Calculated properties

Calculations on C6H16ClIN2Zn (C2/c) (under 2 GPa) with r2SCAN+D3(BJ) yield a d_max from Zn to its first coordination shell of 2.202 Å and a relative volume change of -11.74 %.